{"formula": "Pt₄Si₃Ge₅", "sg": "P4̄3m", "xc": "r²SCAN", "remark": "doubtful", "energy of mixing from PtSi2 and PtGe2 in the Fm-3m structure [meV/atom]": 28.41}